r2SCAN+U run on Mn1 O6 Ti2 in Fddd finished: volume of the unit cell (72 atoms) = 794.2 Å³
r2SCAN+rVV10 run on As4 Cd1 Si2 Zn1 in I-4 finished: volume of the unit cell = 358.7 Å³, number of atoms in the cell = 16
DFT (PBEsol) run on Ge1 Nb1 Pt1 in Pnma finished: volume of the unit cell (Z = 4) = 188.7 Å³
r2SCAN+rVV10 run on Bi2 Cs3 Pu1 Te6 in C2/m finished: volume of the unit cell = 975.1 Å³, number of atoms in the cell = 24, volume per atom = 40.63 Å³
DFT (PBEsol) run on zinc-blende AlP finished: volume of the unit cell (Z = 4) = 163.6 Å³
r2SCAN meta-GGA run on Fe2 Pt1 W1 in I-4m2 finished: volume of the unit cell (Z = 2) = 107.9 Å³
DFT (PBEsol) run on As4 Mo1 V1 in Cm finished: volume of the unit cell (Z = 2) = 193.0 Å³
Stillinger-Weber (force field) run on Cd1 S2 Zn1 in P3m1 finished: volume of the unit cell = 354.3 Å³, number of formula units Z = 4, volume per atom = 22.14 Å³
MACE-MPA-0 (machine-learned potential) run on Au1 In4 in Ccce finished: volume of the unit cell = 513.4 Å³, number of atoms in the cell = 20
r2SCAN meta-GGA run on O8 Ti1 Zr5 in Cmmm finished: volume of the unit cell (28 atoms) = 337.1 Å³
r2SCAN meta-GGA run on VSiB in Cmcm finished: volume of the unit cell = 119.3 Å³, number of formula units Z = 4
DFT (PBEsol) run on In1 Ni1 Pd1 Si1 Sr1 in Pma2 finished: volume of the unit cell (20 atoms) = 379.5 Å³
SevenNet-0 (machine-learned potential) run on In3 Ru1 in P42/mnm finished: volume of the unit cell (16 atoms) = 371.3 Å³, volume per atom = 23.21 Å³
PET-OMat-S (machine-learned potential) run on Ca1 N1 O2 Sb1 in I4/mcm finished: volume of the unit cell = 252.7 Å³, number of formula units Z = 4, volume per atom = 12.64 Å³
MACE-MPA-0 (machine-learned potential) run on Al4 Co1 Ni1 Rh2 in P4/mmm finished: volume of the unit cell = 101.6 Å³, number of atoms in the cell = 8
HSEsol run on Li1 N3 in R-3m finished: volume of the unit cell (hexagonal axes, 12 atoms) = 128.3 Å³